Simulation summary

compound & space group & method & remark & Debye characteristic temperature from elastic data [K] \\
\hline
Co2Sn3 & C2/m & PET-OMat-S (machine-learned potential) & - & 245.8 \\
Ge5 S1 Se3 Te1 & R3m & PBEsol & doubtful: it relaxed to a cell whose proportions differ from the given one's by over 8% & 276.5 \\
Cs2MnF4 & I4/mmm & HSE06 & - & 215.9 \\
Cu3 Rb1 S1 Se1 & P3m1 & PBEsol & - & 179.6 \\
C1 Ge3 Si2 Sn2 & Pmm2 & PET-OMat-S (machine-learned potential) & - & 312.4 \\
VSi2C3 & Cm & SevenNet-l3i5 (machine-learned potential) & - & 710.4 \\
Al1 Cu2 La1 & R-3m & vdW-DF2 & - & 264.7 \\